{"compound": "Co4 Ni4 Pd1", "space_group": "I4/mmm", "method": "DFT-r2SCAN", "atomisation energy per atom [eV per atom]": 4.60, "electronic density of states at the Fermi level N(E_F) [per eV per atom]": 0.86}
{"compound": "Ba (barium metal)", "space_group": "Cmcm", "method": "DFT-r2SCAN", "atomisation energy per atom [eV per atom]": 2.01, "density [g/cm^3]": 3.45, "measured": "Ba (Im-3m): cohesive energy 179.5 kJ/mol, density 3.59 g/cm³"}